First-principles data

Task: estimate the GGA-PBEsol result for MgZn5O6 (P31m, no. 157).
Answer: unit cell volume (Z = 1) 142.3 Å³

Q: What does RPBE give for In2Te3 (Imm2)?
A: The unit cell volume is 419.5 Å³, the number of atoms in the cell is 10 and the volume per atom is 41.95 Å³.

Q: What does r²SCAN give for HgCdSeS (Cc)?
A: The unit cell volume (16 atoms) is 438.1 Å³ and the volume per atom is 27.38 Å³.

Q: What does HSE give for TlW3Re3Se8 (R3, no. 146)?
A: The unit cell volume (hexagonal axes) is 977.0 Å³ and the number of atoms in the cell is 45.